With r2SCAN, we obtain for Mn2RhIr (space group I4/mmm, #139) a ρ × λ (worst axis) of 14.9 ×10⁻¹⁶ Ω m². With r2SCAN, we obtain for RhPtGa4 (space group P4/mmm) a ρ × λ (worst axis) of 8.70 ×10⁻¹⁶ Ω m². With r²SCAN+rVV10, we obtain for BaSrSn2Bi (space group Imm2, #44) a ρ × λ (worst axis) of 42.4 ×10⁻¹⁶ Ω m². With r²SCAN+rVV10, we obtain for CoPt3Bi8 (space group P2/m) a ρ × λ (worst axis) of 32.9 ×10⁻¹⁶ Ω m².